glassy Al₂₅Hf₁₂.₅O₆₂.₅, Ti_Hf, averaged over sites
functional: HSE
remark: this method missed its lab check; a learned potential made the glass
vertical level position in the gap measured from EV, charge change 0 to -1: 5.17 eV
unrelaxed charge transition level, energy below E_CBM, 0 → -1 in the 0 geometry: 0.56 eV
vertical level position in the gap measured from EV, charge change -1 to 0: 2.51 eV
unrelaxed charge transition level, energy below E_CBM, -1 → 0 in the -1 geometry: 3.22 eV
vertical level position in the gap measured from EV, charge change -2 to -1: 4.08 eV
unrelaxed charge transition level, energy below E_CBM, -2 → -1 in the -2 geometry: 1.69 eV

I4/mcm Ta2Ni(101) on Pm-3m CsPbF3(100)
functional: r2SCAN+rVV10 with HSE06 band edges
remark: this method failed a lab check: a barrier's change between two metals on one substrate
p-type Schottky barrier: 0.67 eV

Bi₃SbGeTe₇ [P3̄m1, No. 164], random mixed crystal
functional: HSE
calculated band gap bowing parameter: -0.02 eV

C16H14N2OS2 [C2]
functional: r2SCAN+rVV10 shifted to the HSE06 gap
photon energy hν at the 1 per micron onset of direct absorption: 2.75 eV
calculated onset energy in excess of the band gap Eg: 0.03 eV
photon energy hν at the 10 per micron onset of direct absorption: 2.77 eV
coefficient of direct absorption for 589 nm light: 0.00 per μm
ideal solar cell efficiency η (thickness L = 0.5 μm, direct absorption): 6.7 %

CsCl2 [C2/m]
functional: G0W0+BSE
binding energy of the lowest zero-momentum exciton: 2.345 eV
lowest dipole-allowed exciton energy: 3.794 eV

InCuSSe [C2/m]
functional: r²SCAN
enthalpy of formation: -0.51 eV per atom

CuAu-I ordered InGaAs₂, C_As
functional: r2SCAN+rVV10 with HSE06 band edges
(0/-) level relative to the valence band maximum: 0.02 eV
(0/-) level's depth below the conduction band minimum: 0.68 eV

Sr₂Pt₃AuGa₄ [P4̄m2, No. 115]
functional: r²SCAN
shear elastic modulus: 21.2 GPa
Young modulus: 59.3 GPa
Poisson's ratio ν: 0.40
density ρ: 10.2 g/cm^3
bulk modulus: 99.2 GPa
A^U: 1.5

SrZnF₅ [C2/c, No. 15]
functional: r2SCAN shifted to the HSE06 gap
photon energy hν at the 10 per micron onset of direct absorption: 1.60 eV
ideal solar cell efficiency η (thickness L = 0.5 μm, direct absorption): 27.5 %

TlFe₂S₃ [P2₁/m, No. 11]
functional: r²SCAN
splitting between the top valence band and the next same-spin band: 0.00 eV

Li₄HF₃ [Pm3̄m, No. 221]
functional: DFT-LDA
elastic stiffness c44: 66.28 GPa
Poisson's ratio from the Hill-averaged bulk and shear moduli: 0.184
longitudinal sound velocity vl (polycrystalline): 8.275 km/s
aggregate shear-wave velocity VS: 5.151 km/s
Debye temperature derived from elastic moduli: 858.0 K

Lu₃NiGa₅ [P6̄2m, No. 189]
functional: r²SCAN
EPC constant λ: 0.22
share of the total EPC constant due to the three lowest-frequency phonon branches: 16 %
superconducting critical temperature Tc: 0.00 K
superconducting critical temperature Tc (anisotropic calculation): 0.00 K
renormalized Sommerfeld coefficient γ0(1 + λep): 6.4 mJ/(K² mol of formula units)
total density of states at EF (spin up + spin down): 0.25 per eV per atom